| formula | space group | functional | remark | result | experiment |
|---|---|---|---|---|---|
| triclinic As4BaPdTi2 | P-1 | r2SCAN | - | density ρ 6.15 g/cm^3; formation energy with respect to competing phases 60 meV per atom; cohesive energy per atom 4.30 eV per atom; electronic DOS g(EF) 0.54 per eV per atom | - |
| rhombohedral Cu3KS2 | R-3m | r2SCAN+rVV10 | - | density ρ 3.44 g/cm^3; formation energy with respect to competing phases 49 meV per atom; cohesive energy per atom 3.78 eV per atom | Cu3KS2 (CsAg3S2 type, C2/m): density = 4.46 g/cm³ (X-ray density, X-ray diffraction) |
| tetragonal PRbRh | P4/nmm | r2SCAN | - | density ρ 4.15 g/cm^3; formation energy with respect to competing phases -5 meV per atom; cohesive energy per atom 3.91 eV per atom; electronic DOS g(EF) 0.51 per eV per atom | - |
| rhombohedral In3S4 | R-3m | r2SCAN | - | density ρ 4.88 g/cm^3; formation energy with respect to competing phases 57 meV per atom; cohesive energy per atom 3.41 eV per atom; electronic DOS g(EF) 0.14 per eV per atom | - |
| amorphous Ge8Si36Se56 | - | r2SCAN+rVV10 | a learned potential made the glass | density ρ 3.46 g/cm^3 | - |
| Zr3GeO8 | I-42m | r2SCAN | - | density ρ 5.96 g/cm^3; formation energy with respect to competing phases 2 meV per atom; cohesive energy per atom 6.89 eV per atom | - |
| trigonal Ba4CoO4S | P3m1 | r2SCAN | - | density ρ 5.51 g/cm^3; formation energy with respect to competing phases 100 meV per atom; cohesive energy per atom 5.05 eV per atom | - |
| rhombohedral B2CU | R-3m | r2SCAN | - | density ρ 10.00 g/cm^3; formation energy with respect to competing phases 4 meV per atom; cohesive energy per atom 6.86 eV per atom; electronic DOS g(EF) 0.27 per eV per atom | - |